Computed values

Crystal  Space group  Functional  Remark  Result
Ca2AgSb  Fm-3m  r2SCAN  -  conventional cell volume 428.3 Å³; number of atoms in the cell 16; volume per atom 26.77 Å³
trigonal WMoN2  P3m1, no. 156  PBEsol  -  conventional cell volume 46.22 Å³; number of formula units Z 1; volume per atom 11.55 Å³
orthorhombic V5Fe2Ru  Cmmm, no. 65  PBEsol  -  conventional cell volume (Z = 2) 193.9 Å³
orthorhombic CaZn  Cmcm, no. 63  PBEsol  -  conventional cell volume 202.0 Å³; number of atoms in the cell 8
rock-salt CoO  Fm-3m  vdW-DF-cx  -  conventional cell volume (8 atoms) 70.72 Å³
tetragonal La6CuAuGa4  I4/mmm, no. 139  HSE06  -  conventional cell volume 641.7 Å³; number of formula units Z 2
HfWN2  P-6m2  PBE  -  conventional cell volume 50.88 Å³; number of atoms in the cell 4
orthorhombic TaWN2  Imm2, no. 44  PBE  -  conventional cell volume (16 atoms) 169.8 Å³; volume per atom 10.61 Å³
Ti4CoAl7  Pmmm  r2SCAN  not the ground state; doubtful  conventional cell volume 183.2 Å³; number of formula units Z 1; volume per atom 15.26 Å³
monoclinic Ba2SiSb6  C2/m, no. 12  r2SCAN  -  conventional cell volume (36 atoms) 1279 Å³
antiperovskite Lu3InN  Pm-3m  PBEsol  -  conventional cell volume 98.41 Å³; number of formula units Z 1
orthorhombic Ti2Cu3Al  Cmmm, no. 65  r2SCAN  -  conventional cell volume 166.2 Å³; number of atoms in the cell 12; volume per atom 13.85 Å³
monoclinic CuGe2P3  Cc, no. 9  r2SCAN  -  conventional cell volume (24 atoms) 458.7 Å³; volume per atom 19.11 Å³
Pt3Cd  Pm-3m  HISS  -  conventional cell volume (Z = 1) 63.36 Å³
monoclinic Ta2S5  C2/c, no. 15  r²SCAN+D3(BJ)-ATM  -  conventional cell volume 594.4 Å³; number of atoms in the cell 28
orthorhombic BaHfAg4  Pmma, no. 51  r2SCAN  -  conventional cell volume (72 atoms) 1770 Å³
hexagonal La6Ni4RuAl3Sn  P-6m2, no. 187  r2SCAN  -  conventional cell volume (15 atoms) 340.8 Å³; volume per atom 22.72 Å³
Pd4Cu5Al  P-1  r2SCAN  -  conventional cell volume (Z = 1) 130.6 Å³
orthorhombic Cr2SbPSe6  Pmn2_1, no. 31  PBE  -  conventional cell volume 482.8 Å³; number of atoms in the cell 20; volume per atom 24.14 Å³
orthorhombic Mo2BC  Cmcm, no. 63  PBEsol  -  conventional cell volume 162.7 Å³; number of atoms in the cell 16
orthorhombic PdPtS2  Pmmm, no. 47  MS-PBEl  -  conventional cell volume (4 atoms) 75.12 Å³
monoclinic ZrSiO4  C2, no. 5  rigid-ion Morse (force field)  -  conventional cell volume (Z = 4) 584.6 Å³; volume per atom 24.36 Å³
monoclinic Cs2TiSnW2O8(AsO4)2  Pm, no. 6  r2SCAN  -  conventional cell volume 439.0 Å³; number of formula units Z 1
monoclinic Mn2F5  C2, no. 5  r²SCAN+U  -  conventional cell volume (Z = 4) 348.9 Å³